With r2SCAN+rVV10 with HSE06 band edges, we obtain for Fm-3m HfO2(111) on P-3m1 La2O3(0001) a valence offset (film less substrate) of -1.34 eV and a conduction offset (film less substrate) of -1.19 eV. Calculations on a CaWO4(101) (I4_1/a)/KI(100) (Fm-3m) stack with r2SCAN+rVV10 with HSE06 band edges yield a valence offset (film less substrate) of -1.76 eV and a conduction offset (film less substrate) of -0.888 eV. With r2SCAN+rVV10 with HSE06 band edges, we obtain for an Ag3AsS4(010) (Pmn2_1)/AlP(111)A (F-43m) stack a valence offset (film less substrate) of -0.22 eV and a conduction offset (film less substrate) of -0.90 eV. Calculations on a BaSiN2(010) (Cmce)/SrMg2Bi2(10-11) (P-3m1) stack with r2SCAN+rVV10 with HSE06 band edges yield a valence offset (film less substrate) of -1.45 eV and a conduction offset (film less substrate) of 2.13 eV. With r2SCAN+rVV10 with HSE06 band edges, we obtain for a ZrO2(001) (P4_2/nmc)/Cu3TaS4(100) (P-43m) stack a valence offset (film less substrate) of -3.73 eV and a conduction offset (film less substrate) of -0.88 eV. With r2SCAN+rVV10 with HSE06 band edges, we obtain for a GdAlO3(100) (Pnma)/HfO2(001) (P4_2/nmc) stack, coincidence cell 4 (remark: 4f levels left out) a valence offset (film less substrate) of 0.0584 eV and a conduction offset (film less substrate) of 0.590 eV. Calculations on a SiC(100) (F-43m)/Cu2ZnGeTe4(001) (I-4) stack with r2SCAN+rVV10 with HSE06 band edges yield a valence offset (film less substrate) of -1.15 eV and a conduction offset (film less substrate) of 0.68 eV. Calculations on a Li3As(0001) (P6_3/mmc)/CdS(111)A (F-43m) stack with r2SCAN+rVV10 with HSE06 band edges yield a valence offset (film less substrate) of 1.95 eV and a conduction offset (film less substrate) of 0.919 eV. With r2SCAN+rVV10 with HSE06 band edges, we obtain for R-3c GaF3(0001) on Fm-3m SrCl2(111) a valence offset (film less substrate) of -3.16 eV and a conduction offset (film less substrate) of -2.05 eV. With r2SCAN+rVV10 with HSE06 band edges, we obtain for a MgO(100) (Fm-3m)/CuGaO2(01-12) (R-3m) stack a valence offset (film less substrate) of -2.13 eV and a conduction offset (film less substrate) of 2.12 eV. With r2SCAN+rVV10, we obtain for a BeTe(110) (F-43m)/Si3Ge(112) (P-4m2) [diamond structure (110)] stack (remark: not checked against measurements) a valence offset (film less substrate) of -0.50 eV and a conduction offset (film less substrate) of 1.08 eV. Calculations on Fm-3m PbF2(111) on P63/mmc MoS2(0001) with r2SCAN+rVV10 with HSE06 band edges yield a valence offset (film less substrate) of -1.57 eV and a conduction offset (film less substrate) of 2.41 eV. Calculations on Cm InGa3N4(010) [wurtzite (11-20)] on P4/nmm BiOBr(001) with r2SCAN+rVV10 with HSE06 band edges yield a valence offset (film less substrate) of 2.20 eV and a conduction offset (film less substrate) of 1.60 eV. Calculations on a RbErO2(0001) (R-3m)/Pb3O4(110) (Pbam) stack with r2SCAN+rVV10 with HSE06 band edges (remark: 4f levels left out) yield a valence offset (film less substrate) of 0.995 eV and a conduction offset (film less substrate) of 4.34 eV. Calculations on a BaZrO3(110) (Pm-3m)/CdS(110) (F-43m) stack with r2SCAN+rVV10 with HSE06 band edges yield a valence offset (film less substrate) of -1.24 eV and a conduction offset (film less substrate) of 1.33 eV. Calculations on a MgGeP2(110) (I-42d)/SiGe(110) (F-43m) stack with DFT-HSE06 (remark: not checked against measurements) yield a valence offset (film less substrate) of -1.17 eV and a conduction offset (film less substrate) of -0.12 eV.